Calculations on amorphous Si:H (95 at.% Si and 5 at.% H, 2.404 g/cm3) with r2SCAN+rVV10 (remark: a learned potential made the glass) yield a pressure (p) of 3.6 GPa.
Calculations on amorphous SiCN:H (51 at.% Si, 21 at.% C, 15 at.% N and 13 at.% H, 2.253 g/cm3) with r2SCAN+rVV10 (remark: a learned potential made the glass) yield a pressure (p) of -3.5 GPa.
With r2SCAN+rVV10, we obtain for amorphous SiC0.493 (2.599 g/cm3) (remark: a learned potential made the glass) a pressure (p) of -4.7 GPa.
Calculations on amorphous SiCN:H (31 at.% Si, 35 at.% C, 16 at.% N and 18 at.% H, 2.638 g/cm3) with r2SCAN+rVV10 (remark: a learned potential made the glass) yield a pressure (p) of 2.6 GPa.
With r2SCAN+rVV10, we obtain for amorphous SiN0.053 (2.297 g/cm3) (remark: a learned potential made the glass) a pressure (p) of -0.8 GPa.